First-principles data

formula, space group, theory, remark, result
hexagonal strontium aluminate, P6_3, DFT-r2SCAN, -, unit cell volume 576.7 Å³; number of formula units Z 6
orthorhombic AlCuGa2Ge2Sc3, Amm2, r2SCAN+SOC, -, unit cell volume (Z = 2) 308.2 Å³; volume per atom 17.12 Å³
orthorhombic Al4Au5Ca2Pt, Cmmm, DFT-PBEsol, -, unit cell volume 451.2 Å³; number of formula units Z 2
trigonal HLi2, P-3m1, DFT-PBEsol, -, unit cell volume (3 atoms) 34.44 Å³
tetragonal LaMg2O4Rb, P4/mmm, DFT-PBEsol, -, unit cell volume 121.9 Å³; number of atoms in the cell 8
monoclinic Ag2Au3Ca2, C2/m, DFT-r2SCAN, -, unit cell volume 302.3 Å³; number of atoms in the cell 14
cubic BaIr2, Fd-3m, DFT-r2SCAN, -, unit cell volume 488.4 Å³; number of atoms in the cell 24
orthorhombic C2ErFe, Amm2, DFT-r2SCAN, -, unit cell volume 95.60 Å³; number of atoms in the cell 8
orthorhombic AlCoCuW, Pmm2, MACE-MPA-0 (machine-learned potential), doubtful: it relaxed to a cell whose proportions differ from the given one's by over 8%, unit cell volume 52.17 Å³; number of formula units Z 1; volume per atom 13.04 Å³
rhombohedral Al5Nb, R-3c, PET-OMAD-S (machine-learned potential), -, unit cell volume (hexagonal axes) 573.8 Å³; number of atoms in the cell 36; volume per atom 15.94 Å³
rhombohedral Pb4Se4SnTe, R3m, r2SCAN+rVV10, -, unit cell volume (hexagonal axes) 887.2 Å³; number of formula units Z 3; volume per atom 29.57 Å³
rhombohedral Ac2KPaSe6, R3, r2SCAN+rVV10, -, unit cell volume (hexagonal axes) 1029 Å³; number of formula units Z 3
monoclinic Cd2Ga2KRb4Se8Tl, Pc, DFT-HSE06, -, unit cell volume (36 atoms) 1188 Å³
stannite Ag2CdS4Sn, -, MS0, -, unit cell volume 395.6 Å³; number of formula units Z 2
MoSbF6, R-3, r2SCAN+rVV10, -, "unit cell volume (hexagonal axes, 24 atoms) 355.1 Å³; volume per atom 14.80 Å³"
orthorhombic CrTa11, Cmmm, DFT-PBEsol, -, unit cell volume (Z = 2) 412.0 Å³; volume per atom 17.17 Å³
tetragonal LaSnZr, I4/mmm, r2SCAN+rVV10, -, unit cell volume (Z = 4) 348.7 Å³; volume per atom 29.06 Å³
rhombohedral MgO6Si2Zn, R3, SevenNet-0 (machine-learned potential), -, "unit cell volume (hexagonal axes, 30 atoms) 275.8 Å³"
orthorhombic GeY2, Pnma, DFT-r2SCAN, -, unit cell volume 311.8 Å³; number of atoms in the cell 12
trigonal IIrLa2, P-3m1, r2SCAN+rVV10, -, unit cell volume (4 atoms) 128.0 Å³
tetragonal AgNb2, P4/nmm, DFT-HSE06, -, unit cell volume 106.4 Å³; number of formula units Z 2
orthorhombic AsB4N3, Pmm2, DFT-PBEsol, -, unit cell volume 60.24 Å³; number of formula units Z 1
KNa2Au3Sb2, R-3m, DFT-PBEsol, -, unit cell volume (hexagonal axes) 612.7 Å³; number of atoms in the cell 24
tetragonal Rb2SnTe5, I4/mcm, r2SCAN+rVV10, -, unit cell volume (Z = 4) 1168 Å³